Calculated properties

1. CaMg₂P₂ [P-3m1, #164]: r²SCAN net magnetic moment 0.00 μB per formula unit
2. Ba4Bi2I [I-42d]: r²SCAN net moment per formula unit 0.98 μB
3. V₂SeO₆ [P4₂/mnm, #136]: r²SCAN (remark: another spin order may be lower) net magnetic moment 2.00 μB per formula unit
4. reidite (ZrSiO4) [I41/a]: HSEsol magnetic moment per formula unit 0.00 μB
5. C₁₄H₁₄NiO₁₆ [P-1, #2]: HSE06 (remark: another spin order may be lower) magnetic moment per formula unit 2.00 μB
6. Rh₁₃Ag₃In₁₄ [P-3m1, #164]: r²SCAN net moment 0.00 μB/formula unit
7. TmAg₄Al [R3m, #160]: r²SCAN (remark: 4f moments left out) magnetic moment 0.00 μB/formula unit
8. MnFe4Si3 [Amm2]: r²SCAN (remark: the magnetic order is undecided) magnetic moment per formula unit 10.5 μB
9. hexagonal Gd₂O₂S: r2SCAN+SOC (remark: other calculations of this phase find no net moment) net magnetic moment 13.9 μB/formula unit
10. Ba₂VO₄ [P2₁/c, #14]: r2SCANh (remark: the magnetic order is undecided) magnetic moment per formula unit 1.00 μB
11. Ta₂NbW₂Re₄ [I4/mmm, #139]: r²SCAN total spin moment 0.00 μB per formula unit
12. CuAs2O4 [P42/mbc]: vdW-DF-cx magnetic moment 1.00 μB/formula unit
13. Sr₂CoN₂ [I4/mmm, #139]: r²SCAN total magnetic moment 0.00 μB/formula unit
14. TiMoB₂ [Pmc2₁, #26]: GGA-PBE total spin moment 0.00 μB/formula unit
15. awaruite (FeNi₃): r²SCAN net magnetic moment 5.31 μB/formula unit
16. Ag2SiSe3 [Cmc21]: r2SCAN+rVV10 total spin moment 0.00 μB/formula unit
17. Cs₂HfF₆ [P-3m1, #164]: r2SCAN+rVV10 net magnetic moment 0.00 μB per formula unit
18. Heusler Ru₂TiSn [Fm-3m, #225]: r²SCAN total magnetic moment per formula unit 0.00 μB
19. NaAu₃VTe₄ [P-43m, #215]: GGA-PBEsol (remark: another spin order may be lower) net magnetic moment 1.00 μB per formula unit
20. Tl₃BaCl₅ [P2₁2₁2₁, #19]: r2SCAN+rVV10 net magnetisation per formula unit 0.00 Bohr magnetons
21. FeCoSb4 [P2/m]: r²SCAN total magnetic moment 0.13 μB per formula unit
22. ThNb₂WO₁₀ [Cmm2, #35]: r2SCAN+rVV10 magnetic moment 0.00 μB per formula unit
23. ScWB3 [Cmcm]: r²SCAN magnetic moment 0.00 μB/formula unit
24. Sr2InRuO6 [Fm-3m]: r²SCAN net magnetic moment 0.00 μB per formula unit
25. KCo₂S₂ [I4/mmm, #139]: r2SCAN+rVV10 (remark: other calculations of this phase find no net moment) net magnetisation per formula unit 4.99 Bohr magnetons
26. Tl₂CdO₂ [P-3m1, #164]: HSE06 total magnetic moment per formula unit 0.00 μB
27. Zr₅MnSb₂ [I4/mcm, #140]: r²SCAN (remark: other calculations of this phase find no net moment) net magnetic moment 1.71 μB per formula unit
28. RbFeMo₂O₈ [P-3m1, #164]: PBE+D3 (remark: D3 may have made this false; in its own antiferromagnetic order) total spin moment per formula unit 0.00 μB
29. Nb2B2C [P-3m1]: r²SCAN magnetic moment per formula unit 0.00 μB
30. Cs2NpV3F12 [C2/m]: r2SCAN+U magnetic moment per formula unit 12.00 μB
31. Mn₂CoZn [P4mm, #99]: GGA-PBEsol (remark: doubtful) magnetic moment 1.43 μB/formula unit
32. MgGa₂GeN₄ [Cmc2₁, #36]: r²SCAN total spin moment 0.00 μB per formula unit